Computed values

| compound | symmetry | system | method | remark | result |
|---|---|---|---|---|---|
| tungsten dinitride | Fd-3m, No. 227 | sulfur replacing nitrogen | DD-RSH-CAM | further charges may be stable | (+/0) thermodynamic transition level above the valence band edge 1.81 eV; (+/0) thermodynamic transition level below the conduction band edge 0.00 eV |
| BeSiAsP | I2<sub>1</sub>2<sub>1</sub>2<sub>1</sub>, No. 24 | niobium replacing silicon | r2SCAN with HSE06 band edges | - | (+/0) thermodynamic transition level above the valence band edge 0.55 eV; (+/0) thermodynamic transition level below the conduction band edge 0.98 eV; (0/-) thermodynamic transition level above the valence band edge 1.34 eV; (0/-) thermodynamic transition level below the conduction band edge 0.19 eV |
| cubic Sc2O3 | Ia-3 | F on O's site next to N on O's site | hybrid DFT (HSE06) | - | (0/-) thermodynamic transition level above the valence band edge 5.57 eV; (0/-) thermodynamic transition level below the conduction band edge 0.13 eV; (-/2-) thermodynamic transition level above the valence band edge 5.64 eV; (-/2-) thermodynamic transition level below the conduction band edge 0.06 eV |
| monoclinic hafnium dioxide | P2<sub>1</sub>/c, No. 14 | magnesium–tin defect pair (Mg<sub>Hf</sub>–Sn<sub>Hf</sub>) | hybrid DFT (HSE06) | the host may rearrange around Mg_Hf–Sn_Hf(+1); a lower state of Mg_Hf–Sn_Hf(+1) may be missing | (+/0) thermodynamic transition level above the valence band edge 0.62 eV; (+/0) thermodynamic transition level below the conduction band edge 5.07 eV |
| Ag<sub>2</sub>HgSiS<sub>4</sub> | I-42m, No. 121 | lithium replacing mercury | r2SCAN with HSE06 band edges | - | (0/-) thermodynamic transition level above the valence band edge 0.09 eV; (0/-) thermodynamic transition level below the conduction band edge 1.44 eV |
| GaAlP2 | I-42d | interstitial Al | hybrid DFT (HSE06) | - | (+/0) thermodynamic transition level above the valence band edge 2.24 eV; (+/0) thermodynamic transition level below the conduction band edge 0.05 eV |
| PtSnSe | Pca21 | Se vacancy | r2SCAN with HSE06 band edges | further charges may be stable | (2+/0) thermodynamic transition level above the valence band edge 0.42 eV; (2+/0) thermodynamic transition level below the conduction band edge 0.23 eV |
| AgZnPO4 | P21/c | Cl on O's site, site 4e at 0.07 0.12 0.19 | hybrid DFT (HSE06) | - | (+/-) thermodynamic transition level above the valence band edge 2.85 eV; (+/-) thermodynamic transition level below the conduction band edge 0.74 eV |